Simulation summary

Task: estimate the r²SCAN result for NbTbBa2O6 (space group I4/m) (T = 300 K).
Answer: a-axis lattice thermal conductivity 1.6 W m⁻¹ K⁻¹, κph ∥ b 1.6 W m⁻¹ K⁻¹ and lattice thermal conductivity along the c axis 1.6 W m⁻¹ K⁻¹

Q: What does r²SCAN give for In3TlS5 (space group C2/m) (T = 300 K)?
A: The a-axis lattice thermal conductivity is 0.48 W m⁻¹ K⁻¹, the κph ∥ b is 1.2 W m⁻¹ K⁻¹ and the lattice thermal conductivity along the c axis is 0.62 W m⁻¹ K⁻¹.